Calculated properties

With the study of a defect (r²SCAN+rVV10, against HSE06's band edges, with one trapped carrier's self-interaction removed), we obtain for a Li_Zn center in Zn₂PI [Pna2₁] a dopant's formation energy in mid-gap of 1.13 eV.